{"formula": "C13H9BrN4", "sg": "Cc", "xc": "r²SCAN with spin–orbit coupling", "VB spin splitting [meV]": 0.00, "spin splitting Δ_CB [meV]": 2}
{"formula": "Ga₂(CN₂)₃", "sg": "No. 167", "xc": "HSE06", "theoretical direct band gap [eV]": 3.10, "theoretical energy gap including spin-orbit interaction [eV]": 3.07, "ρ [g/cc]": 3.40, "formation energy ΔE_cp relative to the most competing phases [meV per atom]": 230}
{"formula": "Ba2HfO2S2", "sg": "I4/mmm", "xc": "r²SCAN", "specific heat c_v at 298 K [J/(g K)]": 0.286}
{"formula": "β-SnF₂", "case": "n-type carriers", "xc": "HSE06 with spin–orbit coupling", "highest power factor normalised by the relaxation time at 300 K [×10¹⁰ W/(m K² s)]": 10, "highest power factor normalised by the relaxation time at 600 K [×10¹⁰ W/(m K² s)]": 31, "highest power factor normalised by the relaxation time at 900 K [×10¹⁰ W/(m K² s)]": 53}
{"formula": "Ta₃PdCu", "sg": "No. 107", "xc": "r²SCAN", "abs. cross section per particle volume (small sphere in water, 400–700 nm) [μm²/μm³]": 11, "abs. cross section per particle volume (small sphere in water, 700–1350 nm) [μm²/μm³]": 5.0}
{"formula": "C16 Zr₂Ni", "xc": "revTPSS", "Ni spin magnetic moment m_s [μ_B]": 0.00}
{"formula": "ZrF₄", "sg": "No. 14", "case": "F interstitial", "xc": "r²SCAN with HSE06 band edges", "(+/0) level relative to the valence band maximum [eV]": 1.55, "(+/0) level's depth below the conduction band minimum [eV]": 6.29, "(0/-) level relative to the valence band maximum [eV]": 2.42, "(0/-) level's depth below the conduction band minimum [eV]": 5.42}
{"formula": "Pd₂Si", "sg": "No. 62", "xc": "r²SCAN", "remark": "metallic, and in good metals electrons carry most of the heat", "Wiedemann–Franz estimate of κ_e at T = 300 K [W/m·K]": 41, "bulk/shear modulus ratio": 4.02, "longitudinal sound velocity v_L [km/s]": 5.12, "transverse wave speed c_T [km/s]": 2.21, "Debye sound velocity v_D [km/s]": 2.50, "Debye temperature [K]": 307, "minimum lattice thermal conductivity κ_min [W/m·K]": 0.91, "observed": "Pd2Si (P-62m): Debye temperature 337 K (calorimetric, low-temperature specific heat)"}